First-principles data

Cu2MgSnTe4 (space group I-42m), Sn on Mg's site
functional: r²SCAN+rVV10 with HSE06 band edges
remark: further charges may be stable
emission FWHM at room temperature for hole capture in charge state 0: 0.24 eV

triclinic C9H6Br3F6N3O4S2 (space group P-1)
functional: r²SCAN+rVV10
number of electrons in occupied 2p states per F atom: 5.1
occupied F 2p band center relative to the valence band maximum: -6.41 eV

tetragonal intermetallic GdCu2Sn2 (space group P4/nmm)
functional: r2SCAN
minimum Cu–Sn interatomic distance: 2.49 Å
minimum Gd–Sn interatomic distance: 3.31 Å

tetragonal MoSn2O6 (molybdenum tin oxide) (space group P42/mnm), (001)-oriented surface, t_film = 14.6 Å
functional: HISS
maximum spin magnetic moment on a single atom: 1.299 μ_B